MACE-MPA-0 (machine-learned potential) predicts that In3As2Sb (space group I-4m2) has a unit cell volume of 382.1 Å³, a number of formula units Z of 2 and a volume per atom of 31.84 Å³.